Calculated properties

Formula & Symmetry & Functional & Remark & Result \\
\hline
LiAgV2O4F4 & P2/c & r²SCAN with spin–orbit coupling & The holes are so heavy that they may hop rather than move in bands, which the calculation assumes & intrinsic Seebeck coefficient at 900 K with DOS scattering -181 μV/K \\
TlCuHfSe3 & Cmcm & r²SCAN with spin–orbit coupling & The undoped crystal's own electrons and holes change the coefficient by 10 μV/K or more up to 10¹⁸ per cm³ at 600 K and up to 10¹⁹ at 900 K, and the second set's often at heavier doping and lower temperature too. Those values hang on the gap, and on giving electrons and holes the same relaxation time. r2SCAN usually makes a gap too narrow. HSE06 gives these bands a gap of 1.19 eV & intrinsic Seebeck coefficient at 600 K with DOS scattering 325 μV/K; intrinsic Seebeck coefficient at 900 K with DOS scattering 252 μV/K \\
trigonal Sn2Ba & P-3m1 & HSE06 with spin–orbit coupling & - & intrinsic Seebeck coefficient at 300 K with DOS scattering 88 μV/K; intrinsic Seebeck coefficient at 600 K with DOS scattering 78 μV/K; intrinsic Seebeck coefficient at 900 K with DOS scattering 66 μV/K \\
Ru2Si3 & Pbcn & HSE06 with spin–orbit coupling & - & intrinsic Seebeck coefficient at 600 K with DOS scattering 910 μV/K; intrinsic Seebeck coefficient at 900 K with DOS scattering 614 μV/K \\
TaMnCoAl & F-43m & r²SCAN with spin–orbit coupling & The undoped crystal's own electrons and holes change the coefficient by 10 μV/K or more up to 10¹⁹ per cm³ at 600 K and up to 10²⁰ at 900 K, and the second set's often at heavier doping and lower temperature too. Those values hang on the gap, and on giving electrons and holes the same relaxation time. HSE06 gives these bands a gap of 1.33 eV & intrinsic Seebeck coefficient at 300 K with DOS scattering 564 μV/K; intrinsic Seebeck coefficient at 600 K with DOS scattering 303 μV/K; intrinsic Seebeck coefficient at 900 K with DOS scattering 187 μV/K \\
Sr4Bi2O & P21/m & HSE06 with spin–orbit coupling & - & intrinsic Seebeck coefficient at 300 K with DOS scattering -247 μV/K; intrinsic Seebeck coefficient at 600 K with DOS scattering -140 μV/K; intrinsic Seebeck coefficient at 900 K with DOS scattering -100 μV/K \\
Ag2CdSiSe4 & I-42m & r²SCAN with spin–orbit coupling & The undoped crystal's own electrons and holes change the coefficient by 10 μV/K or more up to 10¹⁹ per cm³ at 900 K, and the second set's often at heavier doping and lower temperature too. Those values hang on the gap, and on giving electrons and holes the same relaxation time. r2SCAN usually makes a gap too narrow. HSE06 gives these bands a gap of 1.40 eV & intrinsic Seebeck coefficient at 600 K with DOS scattering -644 μV/K; intrinsic Seebeck coefficient at 900 K with DOS scattering -413 μV/K \\
LaAs2P & Pm & r²SCAN with spin–orbit coupling & The undoped crystal's own electrons and holes change the coefficient by 10 μV/K or more up to 10¹⁹ per cm³ at 300 K, up to 10²⁰ at 600 K and up to 10²¹ at 900 K, and the second set's often at heavier doping and lower temperature too. Those values, of which some even have their sign reversed, hang on the overlap, and on giving electrons and holes the same relaxation time. r2SCAN can close a real gap. HSE06 gives these bands no gap & intrinsic Seebeck coefficient at 300 K with DOS scattering -30 μV/K; intrinsic Seebeck coefficient at 600 K with DOS scattering -57 μV/K; intrinsic Seebeck coefficient at 900 K with DOS scattering -62 μV/K \\
hexagonal Ba3CoC3N3 & P6_3/m & r²SCAN with spin–orbit coupling & The undoped crystal's own electrons and holes change the coefficient by 10 μV/K or more up to 10¹⁸ per cm³ at 600 K and up to 10¹⁹ at 900 K, and the second set's often at heavier doping and lower temperature too. Those values hang on the gap, and on giving electrons and holes the same relaxation time. r2SCAN usually makes a gap too narrow. HSE06 gives these bands a gap of 1.18 eV & intrinsic Seebeck coefficient at 600 K with DOS scattering -575 μV/K; intrinsic Seebeck coefficient at 900 K with DOS scattering -350 μV/K \\
rhombohedral SnInRh3Se2 & R-3m & r²SCAN with spin–orbit coupling & The undoped crystal's own electrons and holes change the coefficient by 10 μV/K or more up to 10²⁰ per cm³ at 300 K, up to 10²¹ at 600 K and up to 10²¹ at 900 K, and the second set's often at heavier doping and lower temperature too. Those values, of which some even have their sign reversed, hang on the overlap, and on giving electrons and holes the same relaxation time. r2SCAN can close a real gap. HSE06 gives these bands no gap & intrinsic Seebeck coefficient at 300 K with DOS scattering 30 μV/K; intrinsic Seebeck coefficient at 600 K with DOS scattering 54 μV/K; intrinsic Seebeck coefficient at 900 K with DOS scattering 50 μV/K \\
monoclinic SnBeAsP & Cc & HSE06 with spin–orbit coupling & - & intrinsic Seebeck coefficient at 900 K with DOS scattering 262 μV/K \\
cubic antiperovskite PbSr3O & - & HSE06 with spin–orbit coupling & - & intrinsic Seebeck coefficient at 300 K with DOS scattering 16 μV/K; intrinsic Seebeck coefficient at 600 K with DOS scattering 54 μV/K; intrinsic Seebeck coefficient at 900 K with DOS scattering 62 μV/K \\
hexagonal BiAuYb & P6_3mc & r²SCAN with spin–orbit coupling & The undoped crystal's own electrons and holes change the coefficient by 10 μV/K or more up to 10²¹ per cm³ at 300 K, up to 10²¹ at 600 K and up to 10²¹ at 900 K, and the second set's often at heavier doping and lower temperature too. Those values, of which some even have their sign reversed, hang on the overlap, and on giving electrons and holes the same relaxation time. r2SCAN can close a real gap & intrinsic Seebeck coefficient at 300 K with DOS scattering -58 μV/K; intrinsic Seebeck coefficient at 600 K with DOS scattering -102 μV/K; intrinsic Seebeck coefficient at 900 K with DOS scattering -95 μV/K \\
triclinic AsS2 & P-1 & r²SCAN with spin–orbit coupling & - & intrinsic Seebeck coefficient at 900 K with DOS scattering -143 μV/K \\
tetragonal ordered AgIn0.5Ga0.5Se2 & I-4 & HSE06 with spin–orbit coupling & - & intrinsic Seebeck coefficient at 600 K with DOS scattering -964 μV/K; intrinsic Seebeck coefficient at 900 K with DOS scattering -637 μV/K \\
cubic ordered Ga0.875Al0.125As & F-43m & r²SCAN with spin–orbit coupling & - & intrinsic Seebeck coefficient at 600 K with DOS scattering -798 μV/K; intrinsic Seebeck coefficient at 900 K with DOS scattering -524 μV/K \\
monoclinic ordered BeSiAs0.5P1.5 & C2 & HSE06 with spin–orbit coupling & - & intrinsic Seebeck coefficient at 900 K with DOS scattering -528 μV/K \\
tetragonal In2CuPS2 & I-4m2 & HSE06 with spin–orbit coupling & - & intrinsic Seebeck coefficient at 600 K with DOS scattering -806 μV/K; intrinsic Seebeck coefficient at 900 K with DOS scattering -525 μV/K \\
AgCu2NbSe4 & P-42m & HSE06 with spin–orbit coupling & - & intrinsic Seebeck coefficient at 900 K with DOS scattering 190 μV/K \\
orthorhombic CdCa2As2 & Cmc2_1 & r²SCAN with spin–orbit coupling & - & intrinsic Seebeck coefficient at 900 K with DOS scattering -494 μV/K \\
orthorhombic Bi2BaSe4 & Cmcm & HSE06 with spin–orbit coupling & - & intrinsic Seebeck coefficient at 300 K with DOS scattering -613 μV/K; intrinsic Seebeck coefficient at 600 K with DOS scattering -318 μV/K; intrinsic Seebeck coefficient at 900 K with DOS scattering -209 μV/K \\
cubic GaPtNb & F-43m & r²SCAN with spin–orbit coupling & The undoped crystal's own electrons and holes change the coefficient by 10 μV/K or more up to 10¹⁸ per cm³ at 600 K and up to 10¹⁹ at 900 K, and the second set's often at heavier doping and lower temperature too. Those values hang on the gap, and on giving electrons and holes the same relaxation time. HSE06 gives these bands a gap of 0.92 eV & intrinsic Seebeck coefficient at 300 K with DOS scattering -289 μV/K; intrinsic Seebeck coefficient at 600 K with DOS scattering -316 μV/K; intrinsic Seebeck coefficient at 900 K with DOS scattering -248 μV/K \\
orthorhombic AgYSrSe2S & Cmcm & r²SCAN with spin–orbit coupling & - & intrinsic Seebeck coefficient at 900 K with DOS scattering -556 μV/K \\
cubic RhTiAs & F-43m & r²SCAN with spin–orbit coupling & The undoped crystal's own electrons and holes change the coefficient by 10 μV/K or more up to 10¹⁸ per cm³ at 900 K, and the second set's often at heavier doping and lower temperature too. Those values hang on the gap, and on giving electrons and holes the same relaxation time. r2SCAN usually makes a gap too narrow. HSE06 gives these bands a gap of 1.59 eV & intrinsic Seebeck coefficient at 600 K with DOS scattering -225 μV/K; intrinsic Seebeck coefficient at 900 K with DOS scattering -38 μV/K \\
orthorhombic La4O4Se3 & Amm2 & r²SCAN with spin–orbit coupling & - & intrinsic Seebeck coefficient at 900 K with DOS scattering -819 μV/K \\
SrCaTe2 & R-3m & r²SCAN with spin–orbit coupling & - & intrinsic Seebeck coefficient at 900 K with DOS scattering -126 μV/K \\
rhombohedral SbAsTeSe2 & R3m & HSE06 with spin–orbit coupling & - & intrinsic Seebeck coefficient at 300 K with DOS scattering -406 μV/K; intrinsic Seebeck coefficient at 600 K with DOS scattering -248 μV/K; intrinsic Seebeck coefficient at 900 K with DOS scattering -176 μV/K \\
AgInF4 & P21/c & r²SCAN with spin–orbit coupling & The undoped crystal's own electrons and holes change the coefficient by 10 μV/K or more up to 10¹⁸ per cm³ at 900 K, and the second set's often at heavier doping and lower temperature too. Those values hang on the gap, and on giving electrons and holes the same relaxation time. r2SCAN usually makes a gap too narrow. HSE06 gives these bands a gap of 2.61 eV; The holes are so heavy that they may hop rather than move in bands, which the calculation assumes & intrinsic Seebeck coefficient at 900 K with DOS scattering -644 μV/K \\
monoclinic Mo2Er2C3 & C2/m & r²SCAN with spin–orbit coupling & The undoped crystal's own electrons and holes change the coefficient by 10 μV/K or more up to 10²¹ per cm³ at 300 K, up to 10²¹ at 600 K and up to 10²¹ at 900 K, and the second set's often at heavier doping and lower temperature too. Those values, of which some even have their sign reversed, hang on the overlap, and on giving electrons and holes the same relaxation time. r2SCAN can close a real gap & intrinsic Seebeck coefficient at 300 K with DOS scattering 4 μV/K; intrinsic Seebeck coefficient at 600 K with DOS scattering 4 μV/K; intrinsic Seebeck coefficient at 900 K with DOS scattering 5 μV/K \\
arsenopyrite-type RuAsS & - & r²SCAN with spin–orbit coupling & The undoped crystal's own electrons and holes change the coefficient by 10 μV/K or more up to 10¹⁹ per cm³ at 900 K, and the second set's often at heavier doping and lower temperature too. Those values hang on the gap, and on giving electrons and holes the same relaxation time. r2SCAN usually makes a gap too narrow. HSE06 gives these bands a gap of 1.51 eV & intrinsic Seebeck coefficient at 600 K with DOS scattering -380 μV/K; intrinsic Seebeck coefficient at 900 K with DOS scattering -221 μV/K \\
BaTe2 & Pnma & HSE06 with spin–orbit coupling & - & intrinsic Seebeck coefficient at 600 K with DOS scattering -346 μV/K; intrinsic Seebeck coefficient at 900 K with DOS scattering -273 μV/K \\
tetragonal Bi2Ca2Ba2Se & I4/mmm & r²SCAN with spin–orbit coupling & The undoped crystal's own electrons and holes change the coefficient by 10 μV/K or more up to 10¹⁸ per cm³ at 600 K and up to 10¹⁹ at 900 K, and the second set's often at heavier doping and lower temperature too. Those values hang on the gap, and on giving electrons and holes the same relaxation time. r2SCAN usually makes a gap too narrow. HSE06 gives these bands a gap of 0.45 eV & intrinsic Seebeck coefficient at 300 K with DOS scattering -166 μV/K; intrinsic Seebeck coefficient at 600 K with DOS scattering -127 μV/K; intrinsic Seebeck coefficient at 900 K with DOS scattering -86 μV/K \\